DFT results

* FeO24P6Ta3 in R3: r2SCAN+U density of states effective mass for electrons 22 mₑ, Nc at room temperature 2.6e+21 cm^-3, energy separation to the next conduction band of the same spin 0.00 eV, energy separation to the opposite-spin conduction band minimum 0.86 eV, effective hole mass 10 mₑ, hole DOS effective mass 12 mₑ
* Ba5RhAu in C2/c: r2SCAN Bader partial charge averaged over Ba sites 0.73 e, Bader partial charge averaged over Rh sites -1.94 e, Bader partial charge averaged over Au sites -1.71 e
* Rb3La2YSe6 in C2/m: r2SCAN+rVV10 E_hull 6 meV/atom, cohesive energy (E_coh) 4.69 eV atom⁻¹, volumetric mass density 4.67 g/cm^3
* AgGaGeO4 in I-4: r2SCAN G 22.0 GPa, Young's modulus (Y) 60.3 GPa, Poisson ratio 0.37, volumetric mass density 5.06 g/cm^3, B 74.8 GPa, elastic anisotropy index Aᵁ 0.50
* Ag4F7Li in P1: HSE06 calculated band gap 1.8 eV
* CuPtSb4 in P21/c: r2SCAN ρ × λ (worst axis) 21.0 ×10⁻¹⁶ Ω m²
* BNiTi in Cmcm: r2SCAN bulk modulus B 220 GPa
* B3Mn8Sn2 in Pmmn, 119Sn nuclear gamma resonance (NGR) spectrum: r2SCAN tin isomer shift referenced to SnO2 or CaSnO3 1.70 mm/s, quadrupolar splitting for Sn -1.27 mm/s, Vzz at the Sn nucleus 15.0 ×10²¹ V/m², η of the EFG at Sn 0.37
* Ti2Rh in I4/mmm: r2SCAN 11 component of the elastic stiffness tensor in Voigt notation 311 GPa, 12 component of the elastic stiffness tensor in Voigt notation 108 GPa, 13 component of the elastic stiffness tensor in Voigt notation 121 GPa, 33 component of the elastic stiffness tensor in Voigt notation 250 GPa, 44 component of the elastic stiffness tensor in Voigt notation 101 GPa, 66 component of the elastic stiffness tensor in Voigt notation 82.0 GPa
* MgO3Sn2 in Pnma: HSE06 with spin–orbit coupling S_undoped(900 K) -195 μV/K
* CdHg3S2Se2 in Cmm2: LDA volume 26 A^3/atom
* thallium trifluoride in Pnma, (0 3 1)-oriented surface, terminated by 0.5 F (out of 2 F) over a half layer of F, 0.5 F (out of 2 F), a half layer of Tl, a half layer of Tl, 1.5 F (out of 2 F), a half layer of F, F, 1.5 F (out of 2 F) and Tl: r2SCAN offset of occupied surface levels above the VB edge 0.65 eV, mean in-plane tensile surface stress 0.3 N/m
* Ca3O6Tc in R-3: r2SCAN shortest Tc–O distance 1.92 Å, shortest Ca–O distance 2.30 Å
* I2Sc2Te in R-3m: r2SCAN+D4 bulk modulus B 24 GPa
* Nb3Ti2Zn3 in Pmmm: r2SCAN logarithmic derivative of the magnetic moment with respect to volume 13.4, B 139 GPa
* Fe5GaGeS16Zn5 in P1: r2SCAN volumetric mass density 3.58 g/cm^3, decomposition energy ΔEd (compound minus competing phases) 62 meV/atom, cohesive energy (E_coh) 3.68 eV atom⁻¹